With PBE, we obtain for Li3Sb in Fm-3m a unit cell volume (Z = 4) of 282.2 Å³. With SCAN, we obtain for cubic niobium monoarsenide (NbAs) in Fm-3m a volume of the conventional unit cell of 144.7 Å³ and a number of atoms in the cell of 8.